{"formula": "InSiSe3", "sg": "P-31m", "case": "Se monovacancy", "xc": "r2SCAN+rVV10 with HSE06 band edges", "spectral width of the emission at T = 300 K (e⁻ capture, initial q = +1) [eV]": 0.41}
{"formula": "Ti2O(AsO4)2·H2O", "sg": "C2", "xc": "r2SCAN", "electron effective mass [m0]": 8.30}
{"formula": "Fr5CuO2Po", "sg": "P4/mmm", "xc": "r2SCAN", "formation energy per atom [eV/atom]": -1.08}
{"formula": "NbC2H6SeCl5", "sg": "Cmc2_1", "xc": "r2SCAN+rVV10", "effective electron mass in the c direction [m0]": 2.9, "electron effective mass along [100] [m0]": 15}
{"formula": "wurtzite gallium nitride", "sg": "P6_3mc", "case": "S–Sn complex (S_N–Sn_Ga)", "xc": "HSE06", "remark": "at or just beyond a band edge in HSE06", "charge-state transition level (+/0) referenced to the VBM [eV]": 3.24, "charge-state transition level (+/0) under the CBM [eV]": -0.04}
{"formula": "NiNb2O6", "sg": "P42/mnm", "case": "(001) surface, ending in half a plane of NiO2 over NbO2, from the bulk band edges", "xc": "HSE06", "valence band maximum below the vacuum level [eV]": 7.04}
{"formula": "Sb2SSeTe", "sg": "P21/m", "case": "+2% biaxial strain in the (010) plane", "xc": "r2SCAN+D3(BJ)", "strain energy E_s [meV per atom]": 2.395, "direction-averaged in-plane stress σ_ip (positive for tension) [GPa]": 0.581}
{"formula": "GdAuOS", "sg": "P222_1", "xc": "r2SCAN", "computed minimum direct band gap [eV]": 2.39, "computed E_g^SOC [eV]": 2.14}